Calculated properties

Formula, Space group, System, Theory, Result
Hf6PtBi2, P-62m, -, r²SCAN, reflectance (450 nm) 51 %; reflectance (550 nm) 53 %; reflectance (633 nm) 56 %; reflectance (650 nm) 57 %
RbTlTi2O5, P21/c, (001) surface, r²SCAN, surface ionization energy 5.15 eV
La3Cr4AmO12, Pm, -, r2SCAN+U, electron density of states mass 7.1 m_e; effective density of conduction states at 300 K 4.7e+20 per cm³; distance to the next conduction band of its spin 1.58 eV; distance to the conduction bottom of the other spin 1.65 eV; hole mass 25 m_e; hole density of states mass 9.6 m_e
Ti2CrMnIr2Al2, P-4m2, -, r²SCAN, largest spin moment within a sphere 3.12 μB
Co7In, Fm-3m, at 2.5 GPa, MACE-MPA-0 (machine-learned potential), volume 12.0 Å³/atom
Ce3CmV4O16, C222, -, r2SCAN+U shifted to the HSE06 gap, refractive index at long wavelengths 2.04; electronic permittivity 4.18; refractive index at 589 nm 2.14; birefringence at long wavelengths 0.242; birefringence at 589 nm 0.345; onset of direct absorption at 1 per μm 1.95 eV
(Se2S2)(SO3F)2, P-1, -, an optimally tuned hybrid with spin-orbit coupling, theoretical band gap 3.57 eV
La2O2Se, P63/mmc, -, r²SCAN, mean on site force constant (La) 176 N/m; mean on site force constant (O) 114 N/m; mean on site force constant (Se) 87 N/m